strontium nitride hydride in No. 166 by r2SCAN -> lattice vibrational free energy at 50 K 55 meV atom⁻¹, lattice vibrational free energy at 100 K 53 meV atom⁻¹, lattice vibrational free energy at 200 K 39 meV atom⁻¹, lattice vibrational free energy at 298 K 17 meV atom⁻¹, lattice vibrational free energy at 600 K -88 meV atom⁻¹, lattice vibrational free energy at 1000 K -284 meV atom⁻¹